Computed values

Formula  Space group  Functional  Remark  Result
FeI2  P-3m1, No. 164  PBEsol  -  net magnetic moment 0.00 μB/formula unit
Ga3RuMn2  P4/mmm, No. 123  LDA (VWN)  another spin order may be lower  net moment per formula unit 5.28 μB
K3TeSeSBr  Pm  r²SCAN  -  net magnetic moment 0.00 μB per formula unit
PbBr2  Fm-3m, No. 225  optB86b-vdW  -  net magnetic moment 0.00 μB per formula unit
Cr5Mn6Al  Cmmm  r²SCAN  -  net moment per formula unit 7.29 μB
Mo2TcB2  Cmmm  r²SCAN  -  net moment per formula unit 0.00 μB
Ca2SrO3  P-3m1, No. 164  r²SCAN  -  total spin moment per formula unit 0.00 μB
SrLiSeF  P4/nmm, No. 129  HSEsol  -  magnetic moment 0.00 μB per formula unit
CdTlI3  Pnma, No. 62  r²SCAN  -  total magnetic moment 0.00 μB/formula unit
Pd2BiBa3O9  C2/c, No. 15  r²SCAN  -  magnetic moment 0.00 μB per formula unit
Bi6MoO12  R-3  r²SCAN  -  magnetic moment per formula unit 0.00 μB
CuNiV2  Pm, No. 6  r²SCAN  -  magnetic moment 0.09 μB per formula unit
VZr2YO8  I-42m, No. 121  r²SCAN  -  magnetic moment per formula unit 0.00 μB
Ni2Li  P-3m1  HSE06  doubtful; another spin order may be lower  total magnetic moment 1.4 μB per formula unit
K2Sn2Se3  I213  r2SCAN+rVV10  -  magnetic moment 0.00 μB/formula unit
CuNb2Sc2P4  P-6m2, No. 187  r²SCAN  -  total magnetic moment 0.00 μB/formula unit
Mn3Pd3SiGe2  P-62m  r²SCAN  another spin order may be lower  magnetic moment per formula unit 10.97 μB
YNi4As2  P42/mnm  r²SCAN  -  magnetic moment per formula unit 0.00 μB
AlNi2Sc  Fm-3m, No. 225  revTPSS  -  total magnetic moment 0.00 μB/formula unit
Pb3Zr4C2  P-6m2, No. 187  r²SCAN  -  net magnetic moment per f.u. 0.00 Bohr magnetons
ReBe3  Pm-3m  PBEsol  -  net magnetic moment 0.00 μB per formula unit
Sr3NiO5  I4/mcm  r²SCAN  -  total magnetic moment 4.00 μB/formula unit
RePt8  I4/mmm  r²SCAN  -  magnetic moment 0.00 μB/formula unit
Be4SeS3  Pmn21, No. 31  r²SCAN  -  magnetic moment 0.00 μB/formula unit